First-principles data

| formula | symmetry | system | theory | remark | result |
|---|---|---|---|---|---|
| NiTh5Se4 | I4/m | - | r2SCAN+rVV10 | - | lightness (L*) 72; redness (a*) 7; CIE b* 21; C*ab 22 |
| Th2Fe2Si2C | C2/m | - | DFT (r2SCAN) | - | Fermi-level DOS including spin-orbit effects 0.54 per eV per atom |
| Mg4CdS5 | P3m1 | - | r2SCAN shifted to the HSE06 gap | - | n⊥c (λ = 589 nm) 2.08; c-axis refractive index at 589 nm 2.10 |
| Sc6RuAl | I4/mmm | - | DFT (r2SCAN) | - | density of states at the Fermi level 0.50 per eV per atom |
| CoPt4Fe3 | I4/mmm | - | PBEsol+SOC | not the ground state; doubtful: the run may have ended in a false, metastable or unconverged electronic or spin state | magnetic moment per atom 1.1 μB/atom |
| Y5PdAl4 | P4/mmm | - | DFT (r2SCAN) | - | Vzz at the Pd nucleus -3.56 ×10²¹ V/m²; electric field gradient asymmetry η at the palladium nucleus 0.00; absolute value of the nuclear quadrupole coupling constant of palladium 56.9 MHz; frequency of the uppermost Pd NQR line 17.1 MHz |
| LaMg2Ag2 | I4/mmm | - | DFT (r2SCAN) | - | 5d-projected local density of states at the Fermi level per eV per lanthanum atom 1.53; 4f-projected local density of states at the Fermi level per eV per lanthanum atom 0.16; 4d-projected local density of states at the Fermi level per eV per silver atom 0.045 |
| Na4Al3HSi3O14 | Cc | - | DFT (r2SCAN) | - | volume 14 Å³/atom |
| IrPt2Zn5 | I4/mmm | - | DFT (r2SCAN) | - | distance between the nearest platinum and zinc atoms 2.62 angstrom; distance between the nearest iridium and zinc atoms 2.63 angstrom; first-neighbor distance r(Zn–Zn) 2.63 angstrom |
| AuAlS2 | Pccm | - | r2SCAN+rVV10 | - | CBM effective mass 0.39 m_e |
| CsAsSe2 | Pbca | Br at the Se position, site 8c at 0.14 0.03 0.42, in the growth that favours it most | r2SCAN+rVV10 with HSE06 band edges | - | ΔHf (EF = E_VBM + Eg/2) 1.41 eV |
| In3NbS4 | I-43m | - | DFT (r2SCAN) | - | relative permittivity εr (electronic contribution, averaged over directions) 8.222; direction-averaged n(0) 2.868; ne − no 0.000 |
| half-Heusler LuPtSb | F-43m | - | r2SCAN+rVV10 | - | volume 23 Å³/atom |
| Ti4C3 | C2/m | - | DFT (r2SCAN) | - | distance between the nearest titanium and carbon atoms 2.07 angstrom |
| KLaO2 | P63/mmc | - | DFT-PBEsol | - | softest optical mode frequency at q = 0 (negative if unstable) 35.54 cm^-1; relative permittivity εr (electronic contribution, averaged over directions) 3.754; direction-averaged n(0) 1.938; ne − no -0.213 |
| C8H16Ba2O14 | P-1 | - | r2SCAN+rVV10 | - | rms vibrational amplitude of barium along a single axis at T = 0 K 0.041 angstrom; rms vibrational amplitude of hydrogen along a single axis at T = 0 K 0.138 angstrom; rms vibrational amplitude of carbon along a single axis at T = 0 K 0.058 angstrom; rms vibrational amplitude of oxygen along a single axis at T = 0 K 0.075 angstrom |